{"compound": "δ-WN", "space_group": "P-6m2", "system": "+3.6% shear strain between [1-100] and [11-20]", "method": "HSE06", "lowest optical phonon frequency at Γ (imaginary shown as negative) [1/cm]": 458.9}
{"compound": "3R-WSe₂", "system": "self-trapped hole", "method": "r²SCAN+rVV10", "remark": "no self-trapped carrier was found", "self-trapping energy [eV]": 0.00}
{"compound": "GeSb₂Se₆", "space_group": "#2", "system": "without spin polarization", "method": "r²SCAN+rVV10", "volume [Å³/atom]": 28.2}
{"compound": "La₃SbN", "space_group": "#194", "method": "r²SCAN+rVV10", "remark": "metallic, and in good metals electrons carry most of the heat", "K/μ": 2.06, "longitudinal sound velocity v_L [km s⁻¹]": 3.79, "shear wave velocity [km s⁻¹]": 2.06, "mean acoustic wave velocity [km s⁻¹]": 2.29, "T_D [K]": 231, "minimum lattice contribution to the thermal conductivity [W m-1 K-1]": 0.50}
{"compound": "TiV₂C", "space_group": "#129", "method": "r2SCAN", "volume [Å³/atom]": 12.2}
{"compound": "Mg2OsH4", "space_group": "Cmcm", "method": "G0W0 from HSE06", "minimum direct energy gap E_g from HSE06-based G₀W₀ [eV]": 3.29}
{"compound": "Sc₂PtSn", "space_group": "#123", "method": "r2SCAN", "computed electronic band gap [eV]": 0.00}
{"compound": "CuGaGe", "space_group": "F-43m", "system": "(110) surface, 4.1 Å film", "method": "r2SCAN", "remark": "doubtful", "density of states within about 0.2 eV of the Fermi energy [states/eV per atom]": 0.409}
{"compound": "MnZn₂CoSe₄", "space_group": "#111", "method": "PBEsol", "remark": "doubtful", "energy of mixing ΔE_mix (reference states: MnCo₃Se₄ and MnZn₃Se₄, both in space group P4̄3m) [meV per atom]": 57.42, "ν_H": 0.243, "v_L (polycrystal) [km s⁻¹]": 3.209, "polycrystalline transverse sound velocity [km s⁻¹]": 1.870, "Debye temperature Θ_D from the average sound velocity [K]": 223.1}
{"compound": "ZnGa₄Al₄", "space_group": "#139", "method": "r2SCAN", "volume [Å³/atom]": 16.3}
{"compound": "V4Cr3", "space_group": "Cm", "method": "r2SCAN", "density [g/cm³]": 6.73}
{"compound": "ZrSnO4", "space_group": "C2/c", "method": "r2SCAN", "electron–LO-phonon coupling constant α_e": 1.88, "binding energy of the electron polaron [meV]": 136, "electron polaron effective mass [mₑ]": 0.88, "Fröhlich α (holes)": 4.07, "polaron binding energy E_p (holes) [meV]": 303, "effective mass of the hole polaron [mₑ]": 8.3}
{"compound": "amorphous Si11Sb9S80", "method": "a learned potential", "remark": "the network and its density may be an artifact of the potential", "density [g/cm³]": 2.317, "atomic number density [atoms/nm³]": 35.146}
{"compound": "CaO₂", "space_group": "#139", "method": "r²SCAN shifted to the HSE06 gap", "n(0)": 1.77, "optical dielectric constant": 3.13, "RI at 589 nm": 1.79, "long-wavelength refractive-index anisotropy": 0.166, "refractive-index anisotropy at 589 nm": 0.174, "Abbe value": 49, "experiment": "refractive index 1.895 (tetragonal, at 589 nm)"}
{"compound": "K2Np3SnS8", "space_group": "R3m", "method": "r²SCAN+rVV10", "absolute value of the spin moment μ_S at the Np site (SOC included) [μB]": 2.74}
{"compound": "Yb₃Ge₅", "space_group": "#189", "method": "r2SCAN", "Ge 4p electron count per atom (filled states)": 2.7, "occupied Ge 4p band centre relative to E_F [eV]": -2.92}